DFT results

Crystal	Space group	Functional	Result
Li1 Na1 S4 Sb2	C2	r²SCAN shifted to the HSE06 gap	index of refraction for b-polarized light (589 nm) 3.13; index of refraction at 589 nm approximately perpendicular to the bc-plane 3.24; index of refraction at 589 nm for light polarized 7° from the c-axis 3.59
B2 Cs2 Np1 O7	C2/c	r²SCAN shifted to the HSE06 gap	index of refraction at 589 nm approximately perpendicular to the bc-plane 1.72; index of refraction at 589 nm for light polarized 4° from the c-axis 1.76; index of refraction for b-polarized light (589 nm) 1.78
B2 Cd3 O6	P-1	r²SCAN shifted to the HSE06 gap	real part of the refractive index at 589 nm with the electric field 34° off the b axis 1.78; index of refraction at 589 nm for light polarized 44° from the c-axis 1.84; refractive index n at 42° from [100] (λ = 589 nm) 1.87
Cd1 Cl1 Te1 Tl1	P3m1	r²SCAN shifted to the HSE06 gap with spin–orbit coupling	n_o(589 nm) 2.98; index of refraction for c-polarized light (589 nm) 2.50